DFT results

CuZn2Cl6 in C2/c | r²SCAN+U+rVV10 | average copper spin moment with its induced spin polarisation included: 1 Bohr magnetons
Sc2CoNi in Fm-3m | r²SCAN | average cobalt spin moment with its induced spin polarisation included: 1.04 Bohr magnetons
ScGa in Cmmm | r²SCAN | average scandium spin moment with its induced spin polarisation included: 0.29 Bohr magnetons
EuThSi2O7 in C2 | r²SCAN+U | average europium spin moment with its induced spin polarisation included: 6.99 Bohr magnetons
ScTiZnGa in F-43m | r²SCAN | average titanium spin moment with its induced spin polarisation included: 1.38 Bohr magnetons
YIrO4 in P2_1/c | r²SCAN | average iridium spin moment with its induced spin polarisation included: 1.7 Bohr magnetons
Sc2ZrSn in P4/mmm | r²SCAN | average scandium spin moment with its induced spin polarisation included: 0.65 Bohr magnetons | average zirconium spin moment with its induced spin polarisation included: 1.04 Bohr magnetons
VAs in Cmcm | r²SCAN (remark: The state that began with all its spins parallel has lost its moments, and lies 173 meV per spin above this order in r2SCAN, which is far more than parallel spins do in the model. So its spins don't follow the model, and none of these values can be relied on) | average vanadium spin moment with its induced spin polarisation included: 1.6 Bohr magnetons